DFT results

compound & space group & case & theory & remark & result \\
\hline
4H-SiC & - & V_Si–B_Si & HSE06 & B_Si–v_Si(-4) may not be converged; B_Si–v_Si can rearrange into a lower defect & transition level above valence band (-3/-4) 3.02 eV; transition level below conduction band (-3/-4) 0.12 eV \\
SnLa₂As & Cmcm, orthorhombic & - & r2SCAN & - & bulk modulus 62 GPa \\
Co₂MnCr & I4/mmm, tetragonal & - & r2SCAN & - & mean interband ε2 from 800 to 2500 nm 35 \\
amorphous La₀.₅₃Si₀.₂₆Al₀.₂₁O₁.₆₃ & - & - & r²SCAN+rVV10 & a learned potential made the glass & harmonic heat capacity (100 K) 0.192 J/(g K); harmonic heat capacity (150 K) 0.276 J/(g K); harmonic heat capacity (200 K) 0.339 J/(g K); harmonic heat capacity (250 K) 0.388 J/(g K); harmonic heat capacity (300 K) 0.425 J/(g K); harmonic heat capacity (400 K) 0.476 J/(g K) \\
HgGa4As4Se & R3m & - & r²SCAN+rVV10 & - & energy above hull 17 meV/atom; cohesive energy 3.18 eV/atom; density 6.05 g/cm³; formation energy with spin-orbit coupling -0.399 eV/atom \\
AuCdCsTe₂ & Cccm, orthorhombic & - & HSE06, on the structure from r²SCANh, of the electrons alone, at long wavelengths & - & refractive index in HSE06 2.336; birefringence in HSE06 0.283 \\
TeS₂ & P-3m1, trigonal & - & HSE06 & - & calculated band gap 0.68 eV \\
C₂₄H₂₄CoN₆O₄ & P-1, triclinic & - & r²SCAN+rVV10 shifted to the HSE06 gap & - & onset of direct absorption at 1 per μm 3.88 eV; calculated onset above band gap 0.12 eV; onset of direct absorption at 10 per μm 5.79 eV; direct absorption at 589 nm 0.00 per μm; efficiency of an ideal solar cell 0.5 μm thick by direct absorption 0.1 % \\